Within PET-OMat-S (machine-learned potential), Ca8RhAg2 (C2/m) is found to have a ΔHf of -0.20 eV per atom.
Ag5Au2Bi (Immm) was studied in r²SCAN, where its ΔHf equals 0.05 eV per atom.
TiPtCu2 (P4/mmm) was studied in SCAN, where its ΔHf equals -0.41 eV per atom.
Within r²SCAN, A15 Ti3Ir (Pm-3n) is found to have a ΔHf of -0.61 eV per atom.
ZrTa3C4 (Pm-3m) was studied in DFT-LDA (remark: doubtful: it includes the strain energy of another functional's geometry), where its ΔHf equals -0.75 eV per atom.
Na2Hg2OsO6 (C2/m) was studied in r²SCAN, where its ΔHf equals -1.08 eV per atom.
Within vdW-DF2, A15 Mo3Si is found to have a ΔHf of -0.11 eV per atom. Measurements on Mo3Si (Pm-3n) find a formation enthalpy of -125.2 kJ/mol (single crystal, 298 K).
Within r²SCAN+rVV10, CsRb2InCl6 (P2_1/c) is found to have a ΔHf of -2.01 eV per atom.